At the r2SCAN level, BaZn2S3 (Pmn21) shows a net magnetic moment of 0.00 μB per formula unit. According to r²SCAN+rVV10, Pb2OF2 (P42/nmc) has a net magnetic moment of 0.00 μB per formula unit. At the rVV10 level, MnFeSe2 (P-4m2) (remark: doubtful: the run may have ended in a false, metastable or unconverged electronic or spin state; other calculations of this phase find no net moment) shows a net magnetic moment of 3.40 μB per formula unit. According to r2SCAN, MnH3AsO6 (P63) (remark: the magnetic order is undecided) has a net magnetic moment of 0.00 μB per formula unit. According to HSE06, CrAgSe4 (P2/m) has a net magnetic moment of 0.00 μB per formula unit. At the PBEsol level, Mn3As (Pm-3n) shows a net magnetic moment of 3.33 μB per formula unit. At the r2SCAN level, Sr7Ga4TiTa4O24 (R3) shows a net magnetic moment of 0.00 μB per formula unit. According to PBE+D3(BJ), W2V2S5Se3 (P3m1) (remark: another spin order may be lower) has a net magnetic moment of 1.63 μB per formula unit. According to PBE, VZn3 (Pm-3m) has a net magnetic moment of 0.00 μB per formula unit. At the r2SCAN level, FeAl (R-3m) shows a net magnetic moment of 2.29 μB per formula unit. According to vdW-DF-cx, RuFeIrSi (F-43m) has a net magnetic moment of 4.14 μB per formula unit. At the r²SCAN+SOC level, MnAu2 (I4/mmm) shows a net magnetic moment of 4.20 μB per formula unit. At the r2SCAN level, Ti3WN6 (Ia-3) shows a net magnetic moment of 0.00 μB per formula unit. At the r2SCAN level, ZrCdZn (P63/mmc) (remark: the magnetic order is undecided) shows a net magnetic moment of 0.28 μB per formula unit. At the r²SCAN+U level, Sr3Fe2O5Cl2 (I4/mmm) shows a net magnetic moment of 0.00 μB per formula unit. At the PBEsol level, Hf4CoSe8 (C2/m) (remark: another spin order may be lower) shows a net magnetic moment of 1.55 μB per formula unit.